DFT-LDA run on NaYTe4O10 (P42/nbc) finished: unit-cell volume = 1020 Å³, number of formula units Z = 4, volume per atom = 15.94 Å³
vdW-DF3-opt1 run on Hf10ZnCd (I4/mmm) finished: volume of the unit cell = 496.5 Å³, number of formula units Z = 2
GGA-PBEsol run on TiNbCoAl5 (P4/mmm) finished: cell volume V (Z = 1) = 118.7 Å³
r²SCAN+U run on CuCoCrO4 (P4122) finished: cell volume (Z = 4) = 286.7 Å³, volume per atom = 10.24 Å³
GGA-PBEsol run on Sc3As2Bi (P-3m1, no. 164) finished: unit cell volume = 130.5 Å³, number of atoms in the cell = 6, volume per atom = 21.74 Å³
optB88-vdW run on NaHSe (C2/m) finished: unit cell volume = 286.1 Å³, number of atoms in the cell = 12, volume per atom = 23.84 Å³
PET-OMAD-S (machine-learned potential) run on TiIrCuAl (F-43m) finished: cell volume V (Z = 4) = 219.8 Å³, volume per atom = 13.74 Å³
r2SCAN meta-GGA run on SrLaF5 (P4/mmm, no. 123) finished: unit cell volume = 100.4 Å³, number of formula units Z = 1
PET-OMat-S (machine-learned potential) run on Pd2GeSi (P4/mmm, no. 123) finished: conventional cell volume (4 atoms) = 61.51 Å³
r²SCAN+SOC run on Ta2NbC2 (C2/c) finished: unit-cell volume (Z = 4) = 258.7 Å³, volume per atom = 12.93 Å³
r2SCAN meta-GGA run on Li5TcO5 (C2/m, no. 12) finished: unit cell volume = 203.5 Å³, number of formula units Z = 2
PET-OMAD-S (machine-learned potential) run on Cu2InScO4 (C2/m) finished: unit cell volume = 210.2 Å³, number of formula units Z = 2